Simulation summary

ZrCoZn (Cmcm); r²SCAN; r2SCAN work of adhesion to Ru(0001): 3.89 J m-2; adhesion-to-cohesion ratio for contact with ruthenium (0001) at the r²SCAN level: 0.69